Computed values

* C₁₃H₁₃N₃O₂ in P2₁: r²SCAN+rVV10 unit-cell volume (62 atoms) 595.2 Å³
* Ba5 Ge3 O1 in P4/ncc: r²SCAN+rVV10 unit-cell volume (Z = 4) 1189 Å³